Simulation summary

Formula & Symmetry & Case & Method & Remark & Result \\
\hline
SrMn2PtTe6 & P-3m1 & - & r2SCAN & - & volume per atom 31.7 Å3/atom \\
In$_2$BaP$_2$ & P2$_1$/m, #11 & - & HSE06 + SOC & - & Seebeck coefficient S of the undoped material in its most conductive direction at 600 K -624 uV/K; Seebeck coefficient S of the undoped material in its most conductive direction at 900 K -444 uV/K; Seebeck coefficient S of the undoped material at 600 K along the axis of second-highest conductivity -14 uV/K; Seebeck coefficient S of the undoped material at 900 K along the axis of second-highest conductivity 142 uV/K; intrinsic thermopower along the third most conductive direction at 600 K 753 uV/K; intrinsic thermopower along the third most conductive direction at 900 K 524 uV/K \\
HoRh₂Si₂ (holmium rhodium silicide) & #139 & - & r2SCAN & - & shear modulus G 96.8 GPa; Young's modulus (Y) 244 GPa; ν 0.26; ρ$_{calc}$ 8.82 g/cm³; inverse volume compressibility 169 GPa; universal anisotropy factor A$_U$ 0.23 \\
PdTa$_2$Se$_5$ & Cmcm, #63 & - & r2SCAN+rVV10 & - & E$_{form}$ -0.79 eV per atom \\
RhPtBaO$_6$ & P312, #149 & - & r2SCAN & - & V$_{zz}$ at the O nucleus -7.28 ×10²¹ V/m²; EFG asymmetry parameter η at the O site 0.98; magnitude of the O quadrupole coupling constant 4.51 MHz; highest zero-field quadrupole resonance frequency of the O nuclei 1.20 MHz \\
ordered GaAs$_{0.25}$P$_{0.75}$ & P$\bar{4}$3m, #215 & O at the As position & r2SCAN with HSE06 band edges & further charges may be stable & transition level ε(-/+) measured from the VBM 1.29 eV; transition level ε(-/+) measured down from the CBM 0.65 eV \\
InZnAu & F$\bar{4}$3m, #216 & - & r2SCAN & - & real part of the relative permittivity at 633 nm -17; imaginary part of the relative permittivity at 633 nm 8.8 \\
MnTiVO4 & Cm & +1.6% biaxial strain in the (010) plane, other dimensions held & PBEsol & - & magnetization M 0.38 μB/atom \\